First-principles data

At the r²SCAN+U level, Cr<sub>2</sub>ReO<sub>6</sub> (space group P4<sub>2</sub>/mnm) (temperature: 600 K) shows a frequency below which heat is carried (50%) of 83 cm-1 and a frequency below which heat is carried (90%) of 244 cm-1.